Computed values

MgPSe$_2$Br (C2/m) by r2SCAN → mean distance from the P site to its 5 nearest neighbours 2.696 Å